Simulation summary

intermetallic FeRhSn4 (I422) by r2SCAN -> average Fe Bader charge 0.09 e, average Rh Bader charge -0.87 e, average Sn Bader charge 0.20 e
Mo2RuPtSi2 (molybdenum ruthenium platinum silicide) (Pmc2_1), 1:1 superlattice by HISS -> average DOS within approximately ±0.4 eV of the Fermi level 0.331 states/eV per atom